First-principles data

TiV6Ga (Amm2) was studied in DFT-r2SCAN, where its avg. Bader charge (Ti) equals 0.87 e, its avg. Bader charge (V) equals 0.05 e and its avg. Bader charge (Ga) equals -1.16 e. alpha-ThCl4 was studied in r2SCAN+rVV10, where its rms thermal displacement of Th atoms parallel to c at 298 K equals 0.092 Å, its u_rms of Th perpendicular to c at 298 K equals 0.110 Å, its rms thermal displacement of Cl atoms parallel to c at 298 K equals 0.122 Å and its u_rms of Cl perpendicular to c at 298 K equals 0.131 Å.